Compound	Functional	Result
Sr0.5Ca0.5ZrO3/KNbO3 heterojunction grown on Ba0.5Sr0.5TiO3(001)	a dielectric-dependent hybrid + SOC	valence band step from KNbO3 to Sr0.5Ca0.5ZrO3 -0.388 eV; calculated band gap E_g of Sr0.5Ca0.5ZrO3 5.91 eV; calculated band gap E_g of KNbO3 2.94 eV
GaAs0.375P0.25Sb0.375/Ge heterojunction grown on Ge(110)	HSE06 + SOC	valence band step from Ge to GaAs0.375P0.25Sb0.375 -0.173 eV; calculated band gap E_g of GaAs0.375P0.25Sb0.375 1.072 eV; calculated band gap E_g of Ge 0.716 eV